First-principles data

Fe7C3 in Pnma by HSE06 (remark: it relaxed far from the starting structure; in its own antiferromagnetic order) → net magnetic moment 0.00 μB/formula unit
CaMgO2 in C2/m by r2SCAN+rVV10 → net magnetic moment 0.00 μB per formula unit
CoZrF6 in R-3 by PBEsol (remark: other calculations of this phase find no net moment) → net moment 3.00 μB/formula unit
L21 VCo2Sn by rSCAN → net magnetic moment per f.u. 3.0 μ_B
Ag2CdSiSeS3 in Cm by HSE06+D3 → total magnetic moment 0.00 μB per formula unit
CdZnTeS in Cc by HSE06 → magnetic moment 0.00 μB/formula unit
MgGeO2 in C2/c by r2SCAN+U → net magnetic moment per f.u. 0.00 μ_B
CdCr2VO6 in R3 by mTASK (remark: another spin order may be lower) → net magnetic moment per f.u. 7.0 μ_B
CuZrF6 in P-1 by r2SCAN+rVV10 → magnetic moment 0.00 μB per formula unit
Fe2Pd8Au in C2/m by r2SCAN → magnetic moment per formula unit 9.12 μB
NaBa3BiO6 in R-3c by r2SCAN → net magnetic moment 0.00 μB/formula unit
KNaMgTe2 in Ima2 by PBE → total spin moment 0.00 μB/formula unit
LaO in Fm-3m by PBEsol → magnetic moment per formula unit 0.00 μB
Os3AlSi2 in P-3m1 by r2SCAN → total spin moment per formula unit 0.00 μB
scheelite-type YVO4 in I41/a by HSE06 → magnetic moment 0.00 μB per formula unit
Pt3Si in P4/nmm by PBEsol → total magnetic moment 0.00 μB per formula unit